First-principles data

DFT (r2SCAN) predicts that BaGeO₂S (#63) has a formation energy per atom of -2.06 eV per atom.